{"compound": "W7Mo", "space_group": "#229", "system": "H_i defect", "method": "r2SCAN", "binding energy for single-H insertion [eV]": -0.84, "change in cell volume induced by one extra hydrogen atom [Å^3]": 2.7, "change in total magnetization of the cell upon insertion of one H atom [μ_B]": 0.00}
{"compound": "AgNiIrF6", "space_group": "#163", "system": "at 600 K", "method": "r²SCAN+U", "50% thermal conductivity accumulation frequency at 100 nm grain size [cm^-1]": 48, "90% thermal conductivity accumulation frequency at 100 nm grain size [cm^-1]": 151}
{"compound": "Y2MnTe4", "space_group": "#227", "system": "at 300 K", "method": "r²SCAN+rVV10", "frequency below which phonons contribute 50% of κ_L [cm^-1]": 26, "frequency below which phonons contribute 90% of κ_L [cm^-1]": 68}
{"compound": "MgTa2O6", "space_group": "#60", "system": "Mg_i defect", "method": "r²SCAN with HSE06 band edges", "remark": "further charges may be stable", "(+2/+1) defect level above the top of the valence band [eV]": 4.90, "(+2/+1) defect level below the bottom of the conduction band [eV]": 0.86, "(+1/0) defect level above the top of the valence band [eV]": 4.98, "(+1/0) defect level below the bottom of the conduction band [eV]": 0.78}
{"compound": "Ca3SeS2", "space_group": "P-3m1", "system": "electrons", "method": "HSE06+SOC", "S (300 K, doping 1e+18 cm⁻³) [uV/K]": -494, "S (300 K, doping 1e+19 cm⁻³) [uV/K]": -298, "S (300 K, doping 1e+20 cm⁻³) [uV/K]": -123, "S (300 K, doping 1e+21 cm⁻³) [uV/K]": -31}
{"compound": "LaBiO4", "space_group": "P21/c", "system": "at 600 K", "method": "r2SCAN", "cubic-to-harmonic force ratio in percent at classical thermal displacements": 22, "four-phonon percentage of the total scattering rate of heat-carrying phonons": 11, "wave-like tunneling share of κ_L in percent": 24}
{"compound": "Fm-3m CaF2(111) on P-6m2 WN(0001)", "method": "r²SCAN+rVV10", "remark": "this method missed its lab check", "bulk static dielectric constant of the film material along the film normal": 7.05, "optical permittivity ε_opt of the film material (bulk crystal, along the film normal)": 2.20}
{"compound": "Cu2InGaSe4", "space_group": "I-42m", "method": "HSEsol", "calculated energy gap [eV]": 0.87}
{"compound": "LaZn2Al2", "space_group": "#139", "method": "r2SCAN", "DOS at the Fermi level [per eV per atom]": 0.29}
{"compound": "Sr2IrCu", "space_group": "#160", "method": "r²SCAN+rVV10", "optical absorption per unit volume of a small spherical particle in water between 400 and 700 nm [μm²/μm³]": 23, "optical absorption per unit volume of a small spherical particle in water between 700 and 1350 nm [μm²/μm³]": 9.5}
{"compound": "TbFe6Sn6", "space_group": "#63", "method": "r2SCAN", "ρ [g/cm³]": 8.80, "signed distance to the hull of all other phases (positive above) [meV/atom]": 70, "DOS at the Fermi level [per eV per atom]": 0.36}
{"compound": "rhombohedral HoOF", "system": "at 300 K", "method": "r2SCAN", "50% thermal conductivity accumulation frequency at 100 nm grain size [cm^-1]": 95, "90% thermal conductivity accumulation frequency at 100 nm grain size [cm^-1]": 239}
{"compound": "TaPdPt", "space_group": "#40", "method": "r2SCAN", "mean imaginary dielectric constant ε₂ due to interband transitions at wavelengths of 800 to 2500 nm": 9.0}
{"compound": "BaAu2AlSn", "space_group": "#129", "system": "neutral v_Sn defect, 30-atom cell", "method": "r2SCAN", "average displacement of first-nearest-neighbor atoms away from the defect site [angstrom]": 0.116, "max. displacement of host atoms [angstrom]": 0.152}
{"compound": "Y9In3O2", "space_group": "#164", "method": "r2SCAN", "magnetic moment [μ_B/atom]": 0.23}
{"compound": "Gd2NpN4", "space_group": "#55", "method": "r2SCAN", "CBM effective mass [m0]": 1.30}
{"compound": "TiV5Pd2", "space_group": "P-4m2", "method": "r2SCAN", "average Bader charge of Ti [e]": 1.11, "average Bader charge of V [e]": 0.54, "average Bader charge of Pd [e]": -1.92}
{"compound": "NbVPd4", "space_group": "C2/m", "method": "r2SCAN", "atomic volume [Å³ per atom]": 15.1}
{"compound": "La2Pt3In5", "space_group": "#36", "method": "r2SCAN", "number of 5s electrons per indium atom in filled states": 1.1, "barycentre of the filled part of the In 5s band referenced to the Fermi energy [eV]": -5.67, "number of 5p electrons per indium atom in filled states": 2.0, "barycentre of the filled part of the In 5p band referenced to the Fermi energy [eV]": -2.95}
{"compound": "GdCBr", "space_group": "#12", "method": "r²SCAN+rVV10", "G-modulus [GPa]": 17.0, "Young's modulus (Y) [GPa]": 43.5, "transverse contraction ratio": 0.28, "ρ [g/cm³]": 6.23, "B [GPa]": 30.6, "universal elastic anisotropy index": 2.1}
{"compound": "Sr6STeSe4", "space_group": "#12", "system": "on the lattice of Ba6STeSe4", "method": "r2SCAN", "lowest optical-branch frequency at the BZ center (negative for an imaginary mode) [cm^-1]": 50.90, "mean high-frequency relative permittivity": 4.490, "n_avg (long-wavelength limit, mean over directions)": 2.119}
{"compound": "Zr2GaGe", "space_group": "#11", "method": "r2SCAN", "G-modulus [GPa]": 81.9, "Young's modulus (Y) [GPa]": 203, "transverse contraction ratio": 0.24, "ρ [g/cm³]": 7.12, "B [GPa]": 129, "universal elastic anisotropy index": 0.77}
{"compound": "Ca(AsF6)2", "space_group": "#115", "system": "valence-band holes", "method": "HSE06+SOC", "remark": "The holes are so heavy that they may hop rather than move in bands, which the calculation assumes", "maximum S²σ/τ at room temperature [×10¹⁰ W/(m K² s)]": 17, "maximum S²σ/τ at 600 K [×10¹⁰ W/(m K² s)]": 22, "maximum S²σ/τ at 900 K [×10¹⁰ W/(m K² s)]": 23}
{"compound": "Mg3Ag3Zn2Ga", "space_group": "P-62m", "method": "r2SCAN", "atomic volume [Å³ per atom]": 17.1}